First-principles data

According to DFT-r2SCAN, tetragonal Ni2Zr (I4/mmm) has a unit-cell volume of 85.16 Å³ and a number of atoms in the cell of 6. According to DFT-r2SCAN, monoclinic Au4RhTi (Cm) has a cell volume V (Z = 2) of 200.8 Å³ and a volume per atom of 16.73 Å³.